Simulation summary

r²SCAN predicts that LiVOsSi (space group F-43m) has a unit-cell volume (Z = 4) of 199.8 Å³. PET-OMAD-S (machine-learned potential) predicts that tetragonal Al$_2$SiS (space group I$\bar{4}$2d) has a conventional cell volume of 344.2 Å³ and a number of formula units Z of 4. r²SCAN predicts that hexagonal InCuSc (space group P6$_3$/mmc) has a unit cell volume (6 atoms) of 112.2 Å³. PET-MAD-S 1.6 (machine-learned potential) gives Cu2ZnGeSe4 (space group I-4) a cell volume of 349.5 Å³ and a number of formula units Z of 2.